First-principles data

Compound; Symmetry; Theory; Crystal density [g/cm^3]; Decomposition energy (negative if stable) [meV per atom]; E_coh [eV atom⁻¹]; Density of states at the Fermi level [per eV per atom]
In₃CuCa₂; Cm; r2SCAN; 5.48; 38; 3.00; 0.41